Simulation summary

V3NaK2F12 (R-3m)
functional: PBE+U
remark: another spin order may be lower
net moment: 5.99 μB/formula unit

lanthanum oxybromide (P4/nmm)
functional: DFT (r2SCAN)
net moment: 0.00 μB/formula unit

Zr2PON (Pmmn)
functional: r2SCAN+rVV10
net moment: 0.00 μB/formula unit

Zn4Ni3Ta3K6As10 (P-4m2)
functional: r2SCAN+rVV10
net moment: 0.00 μB/formula unit

CuPt-ordered In2SbAs
functional: r2SCAN+rVV10
net moment: 0.00 μB/formula unit

Cu2Ti6Te (Fmmm)
functional: r2SCAN+rVV10
net moment: 0.00 μB/formula unit

Ba2NiTeO6 (Fm-3m)
functional: hybrid DFT (HSE06)
remark: not the ground state
net moment: 2.0 μB/formula unit

chromium sulfide bromide (Pmmn)
functional: rev-vdW-DF2
net moment: 3.0 μB/formula unit

Ga5Fe10Si (Immm)
functional: WC
remark: another spin order may be lower
net moment: 16.74 μB/formula unit

PtCo4Si5 (P4/m)
functional: PBEsol+SOC
remark: another spin order may be lower
net moment: 1.22 μB/formula unit

Al2Bi2Sr3O3 (R32)
functional: r2SCANh
net moment: 0.00 μB/formula unit

Y2Pb2Sn (P4/mmm)
functional: DFT (r2SCAN)
net moment: 0.00 μB/formula unit

LiLu2NbO6 (P21/c)
functional: DFT (r2SCAN)
net moment: 0.00 μB/formula unit

InNb2B (Cmcm)
functional: DFT (r2SCAN)
net moment: 0.00 μB/formula unit

V9Te8 (P1)
functional: DFT (r2SCAN)
net moment: 0.00 μB/formula unit

calcite-type iron borate
functional: hybrid DFT (HSE06)
net moment: 0.00 μB/formula unit

Ga4PtRh5 (P4/mmm)
functional: DFT (r2SCAN)
net moment: 0.6 μB/formula unit

FeMnP2S6 (C2)
functional: r2SCAN+rVV10
remark: another spin order may be lower
net moment: 9.01 μB/formula unit

Y6CrGe2S14 (P1)
functional: DFT (r2SCAN)
net moment: 0.00 μB/formula unit

SnZrPd2 (Fm-3m)
functional: DFT (r2SCAN)
net moment: 0.00 μB/formula unit

WNbCuO6 (P-421m)
functional: DFT (r2SCAN)
net moment: 0.00 μB/formula unit

Al5Cu3NiCo (P4mm)
functional: hybrid DFT (HSE06)
remark: another spin order may be lower
net moment: 0.84 μB/formula unit

InPt6Cr (P4/mmm)
functional: DFT (PBEsol)
net moment: 2.33 μB/formula unit

MgVI4 (P2/m)
functional: r2SCAN+D3(BJ)
remark: another spin order may be lower
net moment: 3.0 μB/formula unit